## Sc₆InN₇ (Immm)
SevenNet-0+D3(BJ) (machine-learned potential) results
cell volume V: 317.9 Å³
number of atoms in the cell: 28
volume per atom: 11.35 Å³

## InGa₃Al₂As₂Sb₄ (P1)
DFT (PBEsol) results
cell volume V: 331.3 Å³
number of formula units Z: 1

## Ir₂CoNi (I-4m2)
MACE-MPA-0 (machine-learned potential) results
cell volume V (8 atoms): 102.6 Å³
volume per atom: 12.83 Å³

## ZnSnN2 (P-4m2)
r2SCAN meta-GGA results
cell volume V: 53.88 Å³
number of atoms in the cell: 4
volume per atom: 13.47 Å³

## La3SnN (Pm-3m)
r2SCAN+rVV10 results
cell volume V (5 atoms): 131.8 Å³

## GeZr₂O₆ (I4/mmm)
DFT (PBEsol) results
cell volume V (18 atoms): 186.5 Å³
volume per atom: 10.36 Å³

## TaNbP₂ (Pmm2)
SevenNet-0 (machine-learned potential) results
cell volume V: 64.31 Å³
number of formula units Z: 1

## BeCdSiO₄ (I-4)
SevenNet-0+D3(BJ) (machine-learned potential) results
cell volume V (14 atoms): 159.4 Å³

## PbCdSe₂ (R-3m)
DFT (PBEsol) results
cell volume V (hexagonal axes, Z = 3): 303.0 Å³

## Sr2InAs2 (Cmc21)
r2SCAN+rVV10 results
cell volume V: 607.4 Å³
number of atoms in the cell: 20

## CsInCl₃ (I4/m)
r2SCAN+rVV10 results
cell volume V (Z = 20): 3122 Å³

## Na₆AsPSe₈ (P-4)
DFT (PBEsol) results
cell volume V (16 atoms): 383.6 Å³

## Cd₃SnSe₄ (I-42m)
r2SCAN meta-GGA results
cell volume V: 496.5 Å³
number of formula units Z: 2
volume per atom: 31.03 Å³

## CrPaF₇ (Imma)
r2SCAN+U results
cell volume V (36 atoms): 659.9 Å³

## Co₁₆Al₁₄SiB (Cmmm)
r2SCAN meta-GGA results
cell volume V (64 atoms): 707.2 Å³
volume per atom: 11.05 Å³

## MgHgS₂ (Cm)
r2SCAN meta-GGA results
cell volume V: 387.8 Å³
number of atoms in the cell: 16

## Ga3C (R-3m)
DFT (PBEsol) results
cell volume V (hexagonal axes): 169.5 Å³
number of atoms in the cell: 12
volume per atom: 14.12 Å³

## K2AgF4 (I4/mmm)
r2SCAN meta-GGA results
cell volume V: 243.8 Å³
number of atoms in the cell: 14

## Ga4GeSb2Se (I-42m)
DFT-LDA results
cell volume V: 406.3 Å³
number of formula units Z: 2

## Ti₃Sn₂O₁₀ (Cmm2)
r2SCAN meta-GGA results
cell volume V: 664.8 Å³
number of atoms in the cell: 60

## HfZnCuAl (F-43m)
r2SCAN+SOC results
cell volume V: 244.1 Å³
number of atoms in the cell: 16

## NbW₂TiC₄ (Cmm2)
HSE12s+SOC results
cell volume V (16 atoms): 169.1 Å³

## BaAu₂SiS₂Se₂ (P2₁2₁2)
MACE-MPA-0 (machine-learned potential) results
cell volume V: 441.4 Å³
number of formula units Z: 2

## Pb₂Sn₂SSe₃ (P4mm)
r2SCAN meta-GGA results
cell volume V: 223.7 Å³
number of formula units Z: 1